{"formula": "monoclinic silver orthovanadate (Ag3VO4)", "sg": "C2/c, No. 15", "xc": "optB88-vdW", "cell volume (Z = 4) [Å³]": 470.7}